Calculated properties

hexagonal Y6MoSb2 [P-62m], recoil-free γ-ray resonance absorption by antimony-121; r2SCAN+rVV10; antimony isomer shift referenced to InSb 1.72 mm/s; nuclear quadrupole coupling constant of antimony 0.22 mm/s; main component Vzz of the EFG tensor at Sb -0.50 ×10²¹ V/m²; Sb quadrupolar asymmetry parameter ηQ 0.00